Ba3Cr2O7 [P-1]; r²SCAN+U; E above hull 89 meV/atom; theoretical density 6.30 g/cm^3
K3Sm2ErSe6 [C2/m]; r²SCAN+rVV10 (remark: 4f levels left out); E above hull 2 meV/atom; theoretical density 5.04 g/cm^3